- MoWCo4 (P-6m2): PET-OMat-S (machine-learned potential) volume 12.0 Å³ per atom
- CuRbS4Y2 (Cmcm): r2SCAN+rVV10 volume 23.1 Å³ per atom
- half-Heusler BiPdSc (F-43m): r2SCAN meta-GGA volume 22.6 Å³ per atom
- AlC2O6Rb (R-3m): r2SCAN+rVV10 volume 11.6 Å³ per atom
- Hf2NZr (P63/mmc): r2SCAN meta-GGA volume 17.5 Å³ per atom
- AlGaN2 (P3m1), +3% (0001) biaxial strain: rSCAN volume 11.5 Å³ per atom
- Rb2KSc(BO3)2 (P-3m1): HSE06 hybrid DFT volume 14.2 Å³ per atom
- ScInN2 (R3m): r2SCAN+rVV10 volume 15.0 Å³ per atom